First-principles data

formula & space group & functional & result \\
\hline
tetragonal SrAl$_2$HfO$_6$ & I$\bar{4}$2m & MACE-MPA-0 (machine-learned potential) & unit cell volume 208.1 Å³; number of formula units Z 2 \\
rhombohedral TlPF$_6$ & R$\bar{3}$m & PET-MAD-S 1.6 (machine-learned potential) & unit cell volume (hexagonal axes) 354.6 Å³; number of atoms in the cell 24 \\
Zr2S3Te & P3m1 & PBE+D3(BJ) & unit cell volume 140.0 Å³; number of formula units Z 1; volume per atom 23.34 Å³ \\
rhombohedral Sc$_2$Mo$_3$O$_{12}$ & R$\bar{3}$c & DFT (r2SCAN) & unit cell volume (hexagonal axes, Z = 6) 1952 Å³ \\